Calculated properties

monoclinic VSb₃S₆ [P2₁/m] by r2SCAN+rVV10 -> unit cell volume (20 atoms) 471.8 Å³, volume per atom 23.59 Å³